DFT results

Q: What does r²SCAN+rVV10 with HSE06 band edges give for PbI2 on WS2 (remark: this method failed a lab check: barrier for holes)?
A: The hole barrier from the lower sheet into the upper is 0.941 eV.

Task: estimate the r²SCAN+rVV10 with HSE06 band edges result for MgCl₂/SnSe bilayer (remark: this method failed a lab check: barrier for holes).
Answer: hole barrier from the lower sheet into the upper 4.55 eV

Task: estimate the r²SCAN+rVV10 with HSE06 band edges result for MgBr₂/Bi₂Se₃ bilayer (remark: this method failed a lab check: barrier for holes).
Answer: hole barrier from the lower sheet into the upper 1.73 eV

Q: What does r²SCAN+rVV10 with HSE06 band edges give for MoSSe/PtSe₂ bilayer (remark: this method failed a lab check: barrier for holes)?
A: The hole barrier from the lower sheet into the upper is -0.212 eV.

Task: estimate the r²SCAN+rVV10 with HSE06 band edges result for CaI₂/MoS₂ bilayer (remark: this method failed a lab check: barrier for holes).
Answer: hole barrier from the lower sheet into the upper 0.849 eV

Q: What does r²SCAN+rVV10 with HSE06 band edges give for SnO/MoTeS bilayer (remark: this method failed a lab check: barrier for holes)?
A: The hole barrier from the lower sheet into the upper is 0.0866 eV.

Q: What does r²SCAN+rVV10 with HSE06 band edges give for BiI3 on In2Se3-tet (remark: this method failed a lab check: barrier for holes)?
A: The hole barrier from the lower sheet into the upper is 1.310 eV.

Q: What does r²SCAN+rVV10 with HSE06 band edges give for Mo0.5W0.5Se2 on PtSe2 (remark: this method failed a lab check: barrier for holes)?
A: The hole barrier from the lower sheet into the upper is -0.380 eV.